* RbY2TlSe4 (space group #187), +2% equibiaxial strain in (11-20), other strain components zero: r2SCAN (remark: doubtful) mean electron mass 0.78 electron masses
* Rb5UTe5 (space group #12): r²SCAN+rVV10 mean electron mass 2.40 electron masses
* C14H10BrNS (space group P-1): r²SCAN+rVV10 mean electron mass 3.20 electron masses
* Na2HPO4 (space group #14): r2SCAN mean electron mass 0.51 electron masses
* HfZr2Ni4Sb4 (space group #121): r2SCAN mean electron mass 0.84 electron masses
* UPuO4 (space group #166): r²SCAN+U mean electron mass 6.30 electron masses
* Cd(SH)Cl (space group #31): r2SCAN mean electron mass 0.33 electron masses
* C12H15Cl3NO5P (space group #4): r²SCAN+rVV10 mean electron mass 19.00 electron masses